{"compound": "Sr2MgPt7P3", "space_group": "I-4m2", "method": "DFT-r2SCAN", "Bader partial charge averaged over Sr sites [e]": 1.41, "Bader partial charge averaged over Mg sites [e]": 1.66, "Bader partial charge averaged over Pt sites [e]": -0.58, "Bader partial charge averaged over P sites [e]": -0.14}